- LiY$_3$SiSe$_7$ (P6$_3$, hexagonal): r2SCAN+rVV10 net magnetisation 0.00 μB per formula unit
- corundum-type Mn$_2$O$_3$: r2SCAN+U net magnetisation 8.0 μB per formula unit